r2SCAN meta-GGA gives HgCu<sub>2</sub>SiSe<sub>2</sub>S<sub>2</sub> (space group Fmm2) a hole effective mass m<sub>h</sub>* harmonically averaged over directions of 0.390 mₑ, a highest zone-center phonon frequency of the computed cell of 464.8 cm⁻¹ and an enthalpy of mixing ΔH<sub>mix</sub> from the I-42m end members Cu<sub>2</sub>HgSiS<sub>4</sub> and Cu<sub>2</sub>HgSiSe<sub>4</sub> of 6.198 meV atom⁻¹.

TM gives HfLa<sub>2</sub>MgO<sub>6</sub> (space group R-3) (using the MgLa<sub>2</sub>GeO<sub>6</sub> cell parameters) a hole effective mass m<sub>h</sub>* harmonically averaged over directions of 1.046 mₑ.

r2SCAN meta-GGA predicts that MoW<sub>2</sub>S<sub>5</sub>Se (space group Cm) has a hole effective mass m<sub>h</sub>* harmonically averaged over directions of 0.706 mₑ.

DFT (PBEsol) predicts that InFeF<sub>6</sub> (space group R-3) (remark: not the ground state; doubtful) has a hole effective mass m<sub>h</sub>* harmonically averaged over directions of 1.911 mₑ.